Crystal & Symmetry & System & Method & Remark & Result \\
\hline
cubic Mn2CoGe & #216 & +4.5% shear strain between [110] and [001] & DFT (r2SCAN) & doubtful: the run may have ended in a false, metastable or unconverged electronic or spin state & mean distance to the closest neighbouring atom 2.504 angstrom; shortest Co–neighbor distance in the first coordination shell 2.486 angstrom; largest Co–ligand distance in the first coordination shell 2.682 angstrom \\
tetragonal CaY2Pt2Au & #107 & - & MACE-MPA-0 (machine-learned potential) & - & lowest optical-branch frequency at the BZ center (negative for an imaginary mode) 29.86 1/cm \\